Q: What does DFT-r2SCAN give for BaNi4As2 (Cmmm)?
A: The cell volume is 239.4 Å³ and the number of atoms in the cell is 14.

Q: What does revPBE+D3 give for orthorhombic Ba2 In1 Se5 Y1 (Cmc2$_{1}$, #36)?
A: The cell volume is 1041 Å³ and the number of formula units Z is 4.

Q: What does OFR2 give for tetragonal Ga3 Zr1 (I4/mmm, #139)?
A: The cell volume is 135.0 Å³, the number of atoms in the cell is 8 and the volume per atom is 16.87 Å³.

Task: estimate the r²SCAN+rVV10 result for PtOF2 (C2/m).
Answer: cell volume 193.3 Å³ and number of atoms in the cell 16

Q: What does r²SCAN+D3(BJ) give for CuAgCdSnS2Se2 (P1)?
A: The cell volume is 191.9 Å³ and the number of formula units Z is 1.

Task: estimate the r²SCAN+rVV10 result for trigonal Ba3 S5 Tl4 (P$\bar{3}$m1, #164).
Answer: cell volume (Z = 1) 373.4 Å³ and volume per atom 31.12 Å³

Q: What does DFT-PBEsol give for trigonal C3 Pb3 Sn2 Ti2 (P3m1, #156)?
A: The cell volume is 203.8 Å³ and the number of formula units Z is 1.

Q: What does r²SCAN+rVV10 give for tetragonal Br1 Cu2 I1 (P$\bar{4}$m2, #115)?
A: The cell volume is 97.80 Å³ and the number of formula units Z is 1.